Calculated properties

According to r2SCAN, hexagonal K6MgO4 (space group P63mc) has a n(K 3p) per atom summed over filled states of 6.0, a centre of gravity of the occupied K 3p states with respect to the top of the valence band of -13.31 eV, a n(O 2p) per atom summed over filled states of 5.4 and a centre of gravity of the occupied O 2p states with respect to the top of the valence band of -0.63 eV.
At the PBEsol level, In3NP2 (space group P3m1) (under +0.8% of biaxial strain in the (0001) plane ({111} on the underlying cubic axes)) shows a theoretical ε(lowest unoccupied) − ε(highest occupied) of 0.000 eV.
According to r²SCAN+rVV10, orthorhombic HgC4N2H4Cl2 (space group Imma) has an electron effective mass m* of 3.00 m0.
According to r²SCAN with HSE06 band edges, nitrogen on the phosphorus site (NP) in CoP3 skutterudite (in the growth that favours it most) has a defect formation enthalpy with the Fermi energy at midgap of 2.71 eV.